Within r2SCAN+rVV10, orthorhombic Mn7Ge3 (space group Cmcm, No. 63) is found to have a calculated density of 6.94 g/cm3, a cohesive energy of the solid of 3.81 eV/atom and a D(EF) of 0.636 per eV per atom.
Within DFT (r2SCAN), orthorhombic MnFe (space group Pmma, No. 51) is found to have a calculated density of 6.88 g/cm3, a formation energy with respect to competing phases of 138 meV atom⁻¹, a cohesive energy of the solid of 3.81 eV/atom and a D(EF) of 0.57 per eV per atom.
parkerite-type Rh3Bi2S2 was studied in DFT (r2SCAN), where its calculated density equals 9.34 g/cm3, its formation energy with respect to competing phases equals 11 meV atom⁻¹, its cohesive energy of the solid equals 4.25 eV/atom and its D(EF) equals 0.30 per eV per atom.
Within r2SCAN+rVV10, melt-quenched amorphous Hf18.6Al13.7Nb2.8O64.9 (remark: a learned potential made the glass) is found to have a mass density (ρ) of 6.97 g/cm3.
CaNb6Ga (space group Cmcm) was studied in DFT (r2SCAN), where its calculated density equals 6.95 g/cm3, its formation energy with respect to competing phases equals 42 meV atom⁻¹, its cohesive energy of the solid equals 5.55 eV/atom and its D(EF) equals 1.13 per eV per atom.
Within DFT (r2SCAN), monoclinic Na2Yb(CO3)2F (space group C2/c, No. 15) is found to have a calculated density of 4.06 g/cm3.
Within DFT (r2SCAN), monoclinic ZnPtO2 (space group Pc, No. 7) is found to have a calculated density of 10.09 g/cm3, a formation energy with respect to competing phases of 81 meV atom⁻¹, a cohesive energy of the solid of 4.21 eV/atom and a D(EF) of 0.08 per eV per atom.
Within DFT (r2SCAN), Ti6InGa (space group Pm-3) is found to have a calculated density of 5.71 g/cm3, a formation energy with respect to competing phases of 28 meV atom⁻¹, a cohesive energy of the solid of 4.41 eV/atom and a D(EF) of 1.07 per eV per atom.
Within r2SCAN+U, cubic Cu2CoO4 (space group Fd-3m, No. 227) is found to have a calculated density of 5.91 g/cm3, a formation energy with respect to competing phases of 19 meV atom⁻¹ and a D(EF) of 0.06 per eV per atom.
tetragonal Fe3Ir (space group P4/mmm, No. 123) was studied in OFR2, where its calculated density equals 12.04 g/cm3 and its D(EF) equals 0.57 per eV per atom.
melt-quenched amorphous germanium-antimony-tellurium-selenium (37 at.% Ge, 14 at.% Sb, 39 at.% Te and 10 at.% Se) was studied in r2SCAN+rVV10 (remark: a learned potential made the glass), where its mass density (ρ) equals 5.54 g/cm3.
Within r2SCAN+rVV10, triclinic ZnSi2Bi2 (space group P1, No. 1) is found to have a calculated density of 7.06 g/cm3, a formation energy with respect to competing phases of 69 meV atom⁻¹, a cohesive energy of the solid of 3.21 eV/atom and a D(EF) of 0.15 per eV per atom.
Within DFT (r2SCAN), triclinic Sr32NbV7N32 (space group P1, No. 1) is found to have a calculated density of 4.55 g/cm3, a formation energy with respect to competing phases of 25 meV atom⁻¹ and a cohesive energy of the solid of 4.57 eV/atom.
rhombohedral NaBa3CuTe4 (space group R3m, No. 160) was studied in DFT (r2SCAN), where its calculated density equals 4.88 g/cm3, its formation energy with respect to competing phases equals 60 meV atom⁻¹ and its cohesive energy of the solid equals 3.80 eV/atom.
Within r2SCAN+rVV10, orthorhombic Co3AsP (space group Amm2, No. 38) is found to have a calculated density of 7.53 g/cm3, a formation energy with respect to competing phases of 54 meV atom⁻¹, a cohesive energy of the solid of 4.63 eV/atom and a D(EF) of 0.34 per eV per atom.
Hf15Os16 (space group Fm-3m) (no spin) was studied in DFT (r2SCAN), where its calculated density equals 17.70 g/cm3, its cohesive energy of the solid equals 7.89 eV/atom and its D(EF) equals 0.311 per eV per atom.
Within r2SCAN+rVV10, tetragonal Fe3Ni3Sb4 (space group P4/mmm, No. 123) is found to have a calculated density of 8.25 g/cm3, a formation energy with respect to competing phases of 299 meV atom⁻¹, a cohesive energy of the solid of 3.94 eV/atom and a D(EF) of 0.46 per eV per atom.
Fe3Co5 (space group Pmmm) was studied in DFT (PBEsol), where its calculated density equals 8.852 g/cm3, its ⟨dNN⟩ equals 2.399 angstrom, its a equals 2.787 angstrom, its b equals 3.945 angstrom, its c-axis length equals 7.888 angstrom and its Fe-site bond length averaged over the 12 nearest neighbours equals 2.536 angstrom.
AgBiO2 (space group R-3m) was studied in DFT (r2SCAN), where its calculated density equals 7.883 g/cm3, its ⟨dNN⟩ equals 2.142 angstrom and its mean Bi–neighbor distance (6 nearest neighbors) equals 2.389 angstrom.
Within r2SCAN+rVV10, orthorhombic LaBiO2 (space group Cccm, No. 66) is found to have a calculated density of 7.53 g/cm3, a formation energy with respect to competing phases of 65 meV atom⁻¹, a cohesive energy of the solid of 5.69 eV/atom and a D(EF) of 0.13 per eV per atom.
melt-quenched amorphous ITZO (Zn:In:Sn = 48:38:14) was studied in r2SCAN+rVV10 (remark: a learned potential made the glass), where its mass density (ρ) equals 6.360 g/cm3, its Young modulus equals 108.508 GPa, its average cation CN equals 4.976, its mean bond distance equals 2.079 angstrom and its energy of formation ΔEf equals -1.682 eV/atom.
orthorhombic MgAl2O4 (space group Imma, No. 74) was studied in DFT (r2SCAN), where its calculated density equals 3.64 g/cm3, its formation energy with respect to competing phases equals 39 meV atom⁻¹ and its cohesive energy of the solid equals 6.11 eV/atom. As measured, MgAl2O4 (Fd-3m) has a cohesive energy of 6.101 eV per atom. As measured, MgAl2O4 (spinel, Fd-3m) has a density of 3.58 g/cm³.
YFeSiH (space group P4/nmm) was studied in DFT (r2SCAN), where its calculated density equals 5.12 g/cm3, its formation energy with respect to competing phases equals 18 meV atom⁻¹, its cohesive energy of the solid equals 4.59 eV/atom and its D(EF) equals 0.06 per eV per atom.
Within DFT (r2SCAN), orthorhombic Ga2GeO5 (space group Pnma, No. 62) is found to have a calculated density of 5.10 g/cm3, a formation energy with respect to competing phases of 33 meV atom⁻¹ and a cohesive energy of the solid of 4.92 eV/atom. As measured, Ga2GeO5 (Pnnm) has a density of 4.98 g/cm³.